Simulation summary

| crystal | space group | system | theory | theoretical band gap [eV] |
|---|---|---|---|---|
| monoclinic Li3Tl3CrBr8 | C2/m | - | HSE06 | 2.25 |
| cubic Mg3ZnSe4 | P-43m | - | HSE06 | 3.25 |
| SnBi2PbO6 | R3 | - | HSE06 | 3.00 |
| tetragonal Cs3RbS2 | P-4m2 | pressurized to 1 GPa | LDA | 1.71 |